formula  space group  functional  result
LiY3O3N  Pm-3m  r2SCAN meta-GGA  conventional cell volume 105.6 Å³; number of atoms in the cell 8; volume per atom 13.20 Å³
Zn3Al intermetallic  #139  TM  conventional cell volume (Z = 2) 116.0 Å³; volume per atom 14.50 Å³